formula, space group, theory, result
ScGaO3, "P63cm, no. 185", SevenNet-l3i5 (machine-learned potential), volume of the unit cell 336.8 Å³; number of formula units Z 6
Sr2Cu3ZnAs4, "P-4m2, no. 115", r2SCAN, unit cell volume (10 atoms) 191.0 Å³